Simulation summary

* ZrTi3Te8 [R-3m]: r2SCAN+D3(BJ) unit-cell volume (hexagonal axes) 1044 Å³, number of formula units Z 3, volume per atom 28.99 Å³
* CsU3O9 [P6/mmm]: r2SCAN cell volume (13 atoms) 233.2 Å³
* Y2FeS5 [P2_1/c]: HSE06+D3 unit cell volume 625.3 Å³, number of formula units Z 4
* yttrium iron garnet (Y3Fe5O12): r2SCAN+U cell volume (Z = 8) 1904 Å³
* LiZnGa2 [P2/m]: PBEsol cell volume V (12 atoms) 183.9 Å³
* Sc4SnSe3 [Cmmm]: r2SCAN cell volume V 347.2 Å³, number of formula units Z 2
* MgAu2S4 [I4_1/a]: PET-OMat-S (machine-learned potential) unit cell volume 552.6 Å³, number of atoms in the cell 28, volume per atom 19.74 Å³
* CuMo2SbO8 [C2/c]: r2SCAN cell volume V 585.1 Å³, number of formula units Z 4
* Sr2LaTe3 [P-3m1]: PBEsol unit-cell volume (6 atoms) 207.3 Å³
* CaMgGe [F-43m]: SevenNet-l3i5 (machine-learned potential) unit cell volume 314.4 Å³, number of formula units Z 4
* shandite-type Ni3Sn2S2 [R-3m]: PW91 unit cell volume (hexagonal axes, 21 atoms) 355.4 Å³, volume per atom 16.93 Å³
* SrMg3SiN4 [I4_1/a]: r2SCAN unit cell volume (Z = 16) 1809 Å³, volume per atom 12.56 Å³
* Ag2PdAl [F-43m]: vdW-DF cell volume V (Z = 4) 276.8 Å³
* Na2PbSnF6 [R3]: r2SCAN unit cell volume (hexagonal axes) 475.5 Å³, number of formula units Z 3
* Ba2ZnN2 [I4/mmm]: LDA unit cell volume (Z = 2) 211.4 Å³
* Tl2MnVF6 [Fm-3m]: r2SCAN+U unit-cell volume 600.0 Å³, number of formula units Z 4
* CuCo3PtCrS8 [Cm]: r2SCAN cell volume 455.0 Å³, number of formula units Z 2
* WRuIr2 [Ama2]: r2SCAN volume of the conventional unit cell 228.4 Å³, number of formula units Z 4, volume per atom 14.28 Å³
* LaEuPo2 [P4/mmm]: HSE06 cell volume 147.8 Å³, number of atoms in the cell 4
* Mo2MnB2 [P4/mbm]: r2SCAN cell volume 106.6 Å³, number of atoms in the cell 10
* Sr2Ni2SnGe3 [Cm]: r2SCAN unit cell volume 668.3 Å³, number of atoms in the cell 32, volume per atom 20.88 Å³
* HfTa2Sn3 [Amm2]: r2SCAN cell volume V 2743 Å³, number of atoms in the cell 132
* half-Heusler ScPtSn: MS2 unit cell volume 256.7 Å³, number of atoms in the cell 12
* Sc6AsP2Se3 [C2/m]: PBEsol conventional cell volume 457.6 Å³, number of atoms in the cell 24
* Ba2SrNBi [P4/mmm]: HISS+SOC unit cell volume 160.2 Å³, number of atoms in the cell 5
* MgGa2SiP4 [Pmn2_1]: r2SCAN unit cell volume (16 atoms) 330.1 Å³, volume per atom 20.63 Å³
* Cs2AuTl2In3Ga [Imm2]: r2SCAN+rVV10 unit cell volume 572.6 Å³, number of atoms in the cell 18, volume per atom 31.81 Å³
* KLiCuTaS4 [Ama2]: r2SCAN unit-cell volume 805.1 Å³, number of formula units Z 4, volume per atom 25.16 Å³
* Al5P2Sb2As [P1]: vdW-DF-C09 volume of the unit cell 246.6 Å³, number of atoms in the cell 10
* MgTi4O8 [R-3m]: GFN1-xTB (tight binding) unit cell volume (hexagonal axes) 385.0 Å³, number of atoms in the cell 39, volume per atom 9.873 Å³
* Mg4PbSi [P4/mmm]: PBEsol unit cell volume 141.9 Å³, number of formula units Z 1, volume per atom 23.64 Å³
* Cu2InAlTe4 [I-4]: SevenNet-l3i5 (machine-learned potential) unit cell volume (16 atoms) 472.8 Å³, volume per atom 29.55 Å³